First-principles data

Compound; Symmetry; Functional; Unit-cell volume [Å³]; Number of atoms in the cell
HfGe2SnO8; P-4m2; MACE-MPA-0 (machine-learned potential); 131.2; 12